First-principles data

Calculations on Ga<sub>9</sub>Zr<sub>2</sub>Hf [P4/mmm] with DFT (r2SCAN) yield an EFG tensor eigenvalue V<sub>zz</sub> for Zr of 0.50 ×10²¹ V/m², a η<sub>Q</sub>(Zr) of 0.00, an absolute value of eQV_zz/h at the zirconium nucleus of 2.11 MHz and a Zr NQR frequency ν<sub>NQR</sub> (highest line) of 0.633 MHz.

Calculations on PaNaKCl<sub>6</sub> [P-31c] with r2SCAN+rVV10 yield an EFG tensor eigenvalue V<sub>zz</sub> for K of 0.17 ×10²¹ V/m², a η<sub>Q</sub>(K) of 0.00, an absolute value of eQV_zz/h at the potassium nucleus of 0.247 MHz, a K NQR frequency ν<sub>NQR</sub> (highest line) of 0.124 MHz, an EFG tensor eigenvalue V<sub>zz</sub> for Na of 0.091 ×10²¹ V/m² and a η<sub>Q</sub>(Na) of 0.00.

Calculations on vimsite (CaB<sub>2</sub>O<sub>6</sub>H<sub>4</sub>) with DFT (r2SCAN) yield an EFG tensor eigenvalue V<sub>zz</sub> for Ca of 2.43 ×10²¹ V/m², a η<sub>Q</sub>(Ca) of 0.75, an absolute value of eQV_zz/h at the calcium nucleus of 2.39 MHz, a Ca NQR frequency ν<sub>NQR</sub> (highest line) of 0.482 MHz, an EFG tensor eigenvalue V<sub>zz</sub> for B of 0.36 ×10²¹ V/m² and a η<sub>Q</sub>(B) of 0.65.

With DFT (r2SCAN), we obtain for YAlGe2 [I4/mmm] an EFG tensor eigenvalue V<sub>zz</sub> for Y of 1.59 ×10²¹ V/m², a η<sub>Q</sub>(Y) of 0.00, an EFG tensor eigenvalue V<sub>zz</sub> for Al of -0.30 ×10²¹ V/m², a η<sub>Q</sub>(Al) of 0.00, an absolute value of eQV_zz/h at the aluminum nucleus of 1.05 MHz and an Al NQR frequency ν<sub>NQR</sub> (highest line) of 0.316 MHz.

Calculations on Zn<sub>3</sub>Ag<sub>4</sub>Sr<sub>2</sub> [Fmmm] with DFT (r2SCAN) yield an EFG tensor eigenvalue V<sub>zz</sub> for Sr of 2.95 ×10²¹ V/m², a η<sub>Q</sub>(Sr) of 0.46, an absolute value of eQV_zz/h at the strontium nucleus of 21.7 MHz, a Sr NQR frequency ν<sub>NQR</sub> (highest line) of 3.56 MHz, an EFG tensor eigenvalue V<sub>zz</sub> for Ag of 6.36 ×10²¹ V/m² and a η<sub>Q</sub>(Ag) of 0.90.

Calculations on Mg<sub>2</sub>AlO<sub>5</sub>B [Pbam] with DFT (r2SCAN) yield an EFG tensor eigenvalue V<sub>zz</sub> for Al of 2.37 ×10²¹ V/m², a η<sub>Q</sub>(Al) of 0.68, an absolute value of eQV_zz/h at the aluminum nucleus of 8.40 MHz, an Al NQR frequency ν<sub>NQR</sub> (highest line) of 2.34 MHz, an EFG tensor eigenvalue V<sub>zz</sub> for B of 2.73 ×10²¹ V/m² and a η<sub>Q</sub>(B) of 0.10.

Calculations on GeTeSe [C2/m] with r2SCAN+rVV10 yield an EFG tensor eigenvalue V<sub>zz</sub> for Ge of 1.15 ×10²¹ V/m², a η<sub>Q</sub>(Ge) of 0.64, an absolute value of eQV_zz/h at the germanium nucleus of 5.46 MHz, a Ge NQR frequency ν<sub>NQR</sub> (highest line) of 0.879 MHz, an EFG tensor eigenvalue V<sub>zz</sub> for Te of -53.6 ×10²¹ V/m² and a η<sub>Q</sub>(Te) of 0.36.

Calculations on Ta<sub>2</sub>MgN<sub>3</sub> [P6<sub>3</sub>/mcm] with DFT (r2SCAN) yield an EFG tensor eigenvalue V<sub>zz</sub> for Mg of -0.01 ×10²¹ V/m², an EFG tensor eigenvalue V<sub>zz</sub> for N of 0.68 ×10²¹ V/m², a η<sub>Q</sub>(N) of 0.78, an absolute value of eQV_zz/h at the nitrogen nucleus of 0.335 MHz and a N NQR frequency ν<sub>NQR</sub> (highest line) of 0.317 MHz.

With DFT (r2SCAN), we obtain for YRuSi2 [Pnma] an EFG tensor eigenvalue V<sub>zz</sub> for Y of -2.02 ×10²¹ V/m², a η<sub>Q</sub>(Y) of 0.39, an EFG tensor eigenvalue V<sub>zz</sub> for Ru of 3.26 ×10²¹ V/m², a η<sub>Q</sub>(Ru) of 0.86, an absolute value of eQV_zz/h at the ruthenium nucleus of 36.3 MHz and a Ru NQR frequency ν<sub>NQR</sub> (highest line) of 9.83 MHz.

Calculations on MoBiYO<sub>6</sub> [P-31c] with DFT (r2SCAN) yield an EFG tensor eigenvalue V<sub>zz</sub> for Y of 7.30 ×10²¹ V/m², a η<sub>Q</sub>(Y) of 0.00, an EFG tensor eigenvalue V<sub>zz</sub> for Bi of -1.86 ×10²¹ V/m², a η<sub>Q</sub>(Bi) of 0.00, an absolute value of eQV_zz/h at the bismuth nucleus of 19.0 MHz and a Bi NQR frequency ν<sub>NQR</sub> (highest line) of 3.17 MHz.

Calculations on Y5Ru2Au [I4/mcm] with DFT (r2SCAN) yield an EFG tensor eigenvalue V<sub>zz</sub> for Ru of -6.66 ×10²¹ V/m², a η<sub>Q</sub>(Ru) of 0.22, an absolute value of eQV_zz/h at the ruthenium nucleus of 74.0 MHz and a Ru NQR frequency ν<sub>NQR</sub> (highest line) of 22.0 MHz.

Calculations on LaY2P [R-3m] with r2SCAN+rVV10 yield an EFG tensor eigenvalue V<sub>zz</sub> for P of 1.28 ×10²¹ V/m² and a η<sub>Q</sub>(P) of 0.00.